At the r²SCAN level, orthorhombic La₂Ni₃Cu (space group Fmmm, #69) shows an average QTAIM atomic volume of La of 21.9 Å3, an average QTAIM atomic volume of Ni of 18.3 Å3 and an average QTAIM atomic volume of Cu of 18.0 Å3.